Computed values

Crystal & Space group & Theory & Volume [Å³ per atom] \\
\hline
GeC (germanium carbide) & P3m1 & rev-vdW-DF2 & 12.8 \\
NaSbI4 & C2/m & r²SCAN+rVV10 & 38.7 \\